First-principles data

[LDA] SrZn2GeP [I4mm]: conventional cell volume (10 atoms) = 195.4 Å³, volume per atom = 19.54 Å³